DFT results

Compound; Symmetry; Theory; Result
TaP2Se6; R3; r²SCAN+rVV10; "unscreened Drude plasma frequency ħω_p 1.44 eV; smallest eigenvalue of the unscreened plasma frequency tensor 0.36 eV; ħω of the lowest plasmon 18.97 eV; interband absorption edge 0.36 eV; solar absorptance of an opaque sample 66 %; visible light transmittance of a 10 nm film 38 %"
Cu4Y3P4O2; I4/mmm; r²SCAN; "unscreened Drude plasma frequency ħω_p 2.88 eV; smallest eigenvalue of the unscreened plasma frequency tensor 0.66 eV; ħω of the lowest plasmon 1.20 eV; energy width of the transparent range above the plasmon 0.00 eV; solar absorptance of an opaque sample 59 %; visible light transmittance of a 10 nm film 35 %"
BiZr4As2P; P-6m2; r²SCAN; "unscreened Drude plasma frequency ħω_p 2.51 eV; smallest eigenvalue of the unscreened plasma frequency tensor 1.91 eV; ħω of the lowest plasmon 17.90 eV; plasmonic figure of merit −ε′/ε″ at 633 nm 0.11; solar absorptance of an opaque sample 45 %; visible light transmittance of a 10 nm film 28 %"
Al7Ga4Mg3; C2/m; r²SCAN; "unscreened Drude plasma frequency ħω_p 5.23 eV; smallest eigenvalue of the unscreened plasma frequency tensor 3.97 eV; ħω of the lowest plasmon 14.30 eV; plasmonic figure of merit −ε′/ε″ at 633 nm 0.45; solar absorptance of an opaque sample 24 %; visible light transmittance of a 10 nm film 8 %"
La3Ni2Cu4; C2/m; r²SCAN; "unscreened Drude plasma frequency ħω_p 4.10 eV; smallest eigenvalue of the unscreened plasma frequency tensor 3.59 eV; ħω of the lowest plasmon 11.36 eV; plasmonic figure of merit −ε′/ε″ at 633 nm 0.24; solar absorptance of an opaque sample 39 %; visible light transmittance of a 10 nm film 26 %"
Sc2Mn5B4; Fmmm; r²SCAN; "unscreened Drude plasma frequency ħω_p 2.65 eV; smallest eigenvalue of the unscreened plasma frequency tensor 2.50 eV; ħω of the lowest plasmon 19.38 eV; solar absorptance of an opaque sample 47 %; visible light transmittance of a 10 nm film 26 %; spectral width of the hyperbolic regime 0.00 eV"
Al4CoY; Pmma; r²SCAN; "unscreened Drude plasma frequency ħω_p 2.21 eV; smallest eigenvalue of the unscreened plasma frequency tensor 2.16 eV; ħω of the lowest plasmon 15.74 eV; plasmonic figure of merit −ε′/ε″ at 633 nm 0.02; solar absorptance of an opaque sample 43 %; visible light transmittance of a 10 nm film 21 %"
Y2MnCo3; P63/mmc; r²SCAN; "unscreened Drude plasma frequency ħω_p 3.13 eV; ħω of the lowest plasmon 14.13 eV; plasmonic figure of merit −ε′/ε″ at 633 nm 0.19; solar absorptance of an opaque sample 40 %; visible light transmittance of a 10 nm film 21 %; spectral width of the hyperbolic regime 0.00 eV"
Al2NiV; P4/mmm; r²SCAN; "unscreened Drude plasma frequency ħω_p 3.22 eV; ħω of the lowest plasmon 17.90 eV; solar absorptance of an opaque sample 43 %; visible light transmittance of a 10 nm film 17 %; spectral width of the hyperbolic regime 0.00 eV; interband ε_2 averaged over 800–2500 nm 28"
Al3RhNi2; P4/mmm; r²SCAN; "unscreened Drude plasma frequency ħω_p 5.79 eV; smallest eigenvalue of the unscreened plasma frequency tensor 5.73 eV; ħω of the lowest plasmon 19.67 eV; plasmonic figure of merit −ε′/ε″ at 633 nm 0.34; solar absorptance of an opaque sample 40 %; visible light transmittance of a 10 nm film 42 %"
Al2Ga2ScSr; P-3m1; r²SCAN; "unscreened Drude plasma frequency ħω_p 3.92 eV; smallest eigenvalue of the unscreened plasma frequency tensor 3.85 eV; ħω of the lowest plasmon 13.30 eV; solar absorptance of an opaque sample 44 %; visible light transmittance of a 10 nm film 27 %; spectral width of the hyperbolic regime 0.00 eV"
Ga4Ir2La3; C2/m; r²SCAN; "unscreened Drude plasma frequency ħω_p 3.36 eV; smallest eigenvalue of the unscreened plasma frequency tensor 2.61 eV; ħω of the lowest plasmon 13.33 eV; plasmonic figure of merit −ε′/ε″ at 633 nm 0.33; solar absorptance of an opaque sample 41 %; visible light transmittance of a 10 nm film 35 %"